Computed values

- BaO(100) [Fm3̄m]/PrSF(001) [P4/nmm] heterostructure, lattice match 2: r2SCAN+rVV10 with HSE06 band edges (remark: 4f levels left out) valence band offset of the film with respect to the substrate 1.37 eV, conduction band offset of the film with respect to the substrate 2.52 eV
- CsSb(PO₄)₂ (P3̄, no. 147), T/K = 300: r²SCAN frequency below which phonons contribute 50% of κ_L 58 1/cm, frequency below which phonons contribute 90% of κ_L 259 1/cm
- Ca3Mg12Rh4 (P63/mmc): r²SCAN density of electronic states at ε_F 0.47 per eV per atom
- SrCaMgAs₂ (Cmc2₁, no. 36), T/K = 600: r2SCAN+rVV10 κ_lat (a axis) 1.8 W/mK, κ_L along b 1.2 W/mK, lattice thermal conductivity κ_l in the c direction 1.3 W/mK
- Hf₂ON₂ (P1, no. 1): r²SCAN C11 373 GPa, C12 148 GPa, C13 152 GPa, C22 372 GPa, C23 156 GPa, C33 375 GPa
- amorphous Zr₀.₁₈₁₈Al₀.₁₈₁₈O₀.₆₃₆₄, hafnium incorporated on the zirconium site (Hf_Zr), site-to-site average: HSE (remark: this method missed its lab check; a learned potential made the glass; only 2 of 6 sites gave a value) vertical charge transition level above the VBM, charge -1 to 0 3.64 eV, vertical (Franck–Condon) -1 → 0 transition level below the CBM 1.38 eV
- hexagonal potassium antimonide: perturbation theory (r2SCAN) ε_inf specified in the AMSET settings 5.9
- ScCr₂Al₄ (I4/mmm, no. 139): r²SCAN average local spin moment of chromium inside atom-centered spheres 2.82 Bohr magnetons
- MgGaAlTe₄ (I4̄, no. 82): r2SCAN+rVV10 C16 0.9 GPa
- InGaS₂ (Pmn2₁, no. 31), (010) face: r2SCAN+rVV10 VBM depth below vacuum 6.53 eV
- BaIn2P2 (P21/m): r2SCAN+rVV10 bulk modulus B 47 GPa
- Sr₃P₆O₆N₈ (P3̄, no. 147): r²SCAN centroid of the Sr-projected phonon DOS 111 1/cm, centroid of the P-projected phonon DOS 602 1/cm, centroid of the O-projected phonon DOS 493 1/cm, centroid of the N-projected phonon DOS 673 1/cm
- KUVCl6 (P-31c): r2SCAN+U+rVV10 volume 29.4 Å^3/atom
- ScHf₃Si₄ (Pm, no. 6), (011) face: r²SCAN surface formation energy 1.76 J/m²
- Rb₃AgPu₂S₆ (C2/m, no. 12): r2SCAN+rVV10 magnitude of the Pu spin magnetic moment with spin-orbit coupling 3.82 Bohr magnetons
- MgCdTe₂ (R3m, no. 160), chromium incorporated on the magnesium sublattice (Cr_Mg): HSE transition level ε(0/+) measured from the VBM 0.17 eV, transition level ε(0/+) measured down from the CBM 2.05 eV, transition level ε(−/0) measured from the VBM 1.61 eV, transition level ε(−/0) measured down from the CBM 0.60 eV
- TaNi₆Cd (P4/mmm, no. 123), cell parameters taken from TaNi₆In: r²SCAN lowest optical-branch frequency at the BZ center (negative for an imaginary mode) 109.5 1/cm
- ZrRhAl (P-62m): r²SCAN R(450 nm) 51 %, R(550 nm) 58 %, R(633 nm) 55 %, R(650 nm) 55 %
- SnTa(PO₄)₃ (R3c, no. 161): r²SCAN splitting of the top two valence bands 0.03 eV
- (HCl)₂(Cl₂) (Cm, no. 8): r2SCAN+rVV10 electron band mass 6.40 m_e
- amorphous N₄₀Si₃₆W₂₄: r²SCAN (remark: a learned potential made the glass; the alloy has partly unmixed) density 7.63 g cm⁻³
- R-3m B6O(0001) on P2/c InTaO4(010): r2SCAN+rVV10 with HSE06 band edges valence band offset of the film with respect to the substrate 1.85 eV, conduction band offset of the film with respect to the substrate -0.702 eV
- CsInVCl₆ (P312, no. 149), parallel spins: LDA+U net spin moment 0.33 μB per atom
- BaNi₄O₈ (R3̄m, no. 166): GW (G₀W₀@r2SCAN) spectral weight of the quasiparticle peak at the VBM 0.55, quasiparticle renormalization factor Z at the CBM 0.65
- 1L-antimonene/Cu(110) interface: r2SCAN+rVV10 with HSE06 band edges (remark: this method failed a lab check: a barrier's change between two contacts, against spectra) n-SBH 0.632 eV, p-SBH 0.838 eV
- MgZnZrSiN4 (Pc), C on N's site: the study of a defect (r2SCAN, along one configuration coordinate) room-temperature spectral width of the acceptor emission 0.51 eV, defect electron-phonon coupling strength (Huang-Rhys S) 8.3
- CaMgZn2In (I-4m2): r²SCAN (remark: without LO-TO splitting) highest-frequency Γ mode without LO–TO splitting 234 1/cm
- Tl4RhRu3O14 (R-3m): r²SCAN density 9.05 g cm⁻³, signed distance to the hull of all other phases (positive above) -14 meV atom⁻¹, E_coh per atom 4.31 eV/atom, density of states at the Fermi energy 0.27 per eV per atom
- ScPd₇Si₂ (I4/mmm, no. 139): r²SCAN product of resistivity and electron mean free path along the least favourable axis 21.7 ×10⁻¹⁶ Ω m²
- FeRuAl₂ (P4/mmm, no. 123): r2SCAN + spin-orbit coupling orbital magnetic moment of iron with spins along the a axis 0.083 Bohr magnetons, orbital magnetic moment of aluminum with spins along the a axis 0.004 Bohr magnetons
- RbAuC₂ (P4₂/mmc, no. 131): GGA-PBEsol heat of formation 0.29 eV/atom
- CaCoRuGe₂ (I4̄m2, no. 119): optB86b-vdW calculated band gap 0.00 eV